Simulation summary

Ba3La8CuF32 (Cm, #8) was studied in DFT-PBEsol, where its atomic volume equals 15.5 Å^3/atom.
GdInTe2 (R-3m, #166) was studied in r²SCAN+rVV10, where its electron effective mass mn* (density of states) equals 1.7 m0, its conduction-band effective DOS at 300 K equals 5.4e+19 cm^-3, its splitting between the lowest CB and the next like-spin CB equals 0.07 eV, its hole effective mass mh* equals 0.24 m0, its mdh* equals 0.24 m0 and its effective valence band density of states (300 K) equals 3e+18 cm^-3.